Calculations on MgBe3Se4 (magnesium beryllium selenide) (P-43m, No. 215) with DFT-PBEsol yield a volume of the conventional unit cell (Z = 1) of 152.8 Å³ and a volume per atom of 19.10 Å³.
With r2SCAN+rVV10, we obtain for RbSnF3 (R3m) a volume of the conventional unit cell (hexagonal axes) of 309.0 Å³ and a number of atoms in the cell of 15.
With DFT-r2SCAN, we obtain for Mg3Zn4S7 (magnesium zinc sulfide) (R3m, No. 160) a volume of the conventional unit cell (hexagonal axes, Z = 3) of 875.6 Å³.
Calculations on V3Te (Pm-3m) with DFT-r2SCAN yield a volume of the conventional unit cell (4 atoms) of 59.85 Å³.
With DFT-HSE06, we obtain for CuGaSeS (I212121) a volume of the conventional unit cell of 327.9 Å³, a number of formula units Z of 4 and a volume per atom of 20.49 Å³.
With optB88-vdW, we obtain for SrPb5Te6 (strontium lead telluride) (C2/m, No. 12) a volume of the conventional unit cell of 883.0 Å³, a number of atoms in the cell of 24 and a volume per atom of 36.79 Å³.
With DFT-HSE06, we obtain for Fe3PdPtNi7 (Pmmm) a volume of the conventional unit cell (12 atoms) of 145.3 Å³ and a volume per atom of 12.11 Å³.
Calculations on TiNiSi-type TiPtGe with DFT-PBEsol yield a volume of the conventional unit cell (12 atoms) of 183.7 Å³ and a volume per atom of 15.31 Å³.
Calculations on Sc2GeTe (P3m1, No. 156) with MACE-MPA-0 (machine-learned potential) yield a volume of the conventional unit cell (8 atoms) of 189.7 Å³.
Calculations on LaCuSi (lanthanum copper silicide) (P4/nmm, No. 129) with BEEF-vdW yield a volume of the conventional unit cell of 127.4 Å³, a number of atoms in the cell of 6 and a volume per atom of 21.24 Å³.
Calculations on the Mn-Fe-In compound Mn2FeIn (P4/mmm, No. 123) with DFT-PBEsol yield a volume of the conventional unit cell of 54.26 Å³, a number of atoms in the cell of 4 and a volume per atom of 13.56 Å³.
With PET-OMat-S (machine-learned potential), we obtain for CdZn4Se2Te3 (R3m, No. 160) a volume of the conventional unit cell (hexagonal axes) of 852.0 Å³ and a number of formula units Z of 3.
With DFT-r2SCAN, we obtain for Cu2O3 (copper oxide) (Fdd2, No. 43) a volume of the conventional unit cell (40 atoms) of 392.0 Å³ and a volume per atom of 9.800 Å³.
Calculations on TiTa3N6 (Ia-3) with DFT-r2SCAN yield a volume of the conventional unit cell (80 atoms) of 911.2 Å³ and a volume per atom of 11.39 Å³.
With r2SCAN+rVV10, we obtain for CaGa2Se4 (calcium gallium selenide) (Cccm, No. 66) a volume of the conventional unit cell (Z = 4) of 697.5 Å³.
Calculations on TiNb2Mo3 (Cmmm) with DFT-PBEsol yield a volume of the conventional unit cell (12 atoms) of 191.4 Å³ and a volume per atom of 15.95 Å³.